Calculated properties

Q: What does PBEsol give for ScIn2AlN4 (Cmmm)?
A: The cell volume V is 180.2 Å³ and the number of formula units Z is 2.

Q: What does PBEsol+U give for SnTiBa2O6 (#123)?
A: The unit-cell volume (Z = 1) is 134.5 Å³ and the volume per atom is 13.45 Å³.

Task: estimate the HSE06+D3 result for Sn2HfS6 (#162).
Answer: conventional cell volume (Z = 1) 211.7 Å³

Task: estimate the PBEsol result for GaBP2 (#115).
Answer: volume of the conventional unit cell 61.88 Å³ and number of formula units Z 1

Task: estimate the PET-OMat-S+D3(BJ) (machine-learned potential) result for LiF (#225).
Answer: conventional cell volume (Z = 4) 63.52 Å³

Task: estimate the PBE result for TaGe (F-43m).
Answer: unit cell volume (8 atoms) 201.0 Å³ and volume per atom 25.13 Å³

Task: estimate the PET-OMat-S (machine-learned potential) result for CuNiP2 (#164).
Answer: cell volume V (Z = 1) 54.09 Å³ and volume per atom 13.52 Å³

Q: What does HSE06 give for Al7P2As3Sb2 (R3m)?
A: The unit cell volume (hexagonal axes) is 1005 Å³ and the number of formula units Z is 3.